{"formula": "MoSe₃", "sg": "Cmcm", "xc": "r²SCAN+rVV10", "cell volume (Z = 4) [Å³]": 387.4, "volume per atom [Å³]": 24.21}
{"formula": "CH₃NH₃C₄H₅O₆", "sg": "P1", "xc": "r²SCAN+rVV10", "cell volume [Å³]": 188.8, "number of formula units Z": 1, "volume per atom [Å³]": 8.210}
{"formula": "ZnAuSc₂", "sg": "Fm-3m", "xc": "DFT (r2SCAN)", "cell volume (16 atoms) [Å³]": 303.2}
{"formula": "CuNiMg₂", "sg": "Fm-3m", "xc": "DFT (PBEsol)", "cell volume (16 atoms) [Å³]": 229.5}